Simulation summary

r2SCAN+rVV10 predicts that tetragonal GeO2(100)/CsH(100) has a work of separation (WoS) of 0.415 J m⁻², a shortest film–substrate distance of 3.07 Å and an interfacial dipole shift of 2.37 eV.
DFT-r2SCAN gives Co3SiSn [No. 38] a volume per atom of 15 Å3/atom.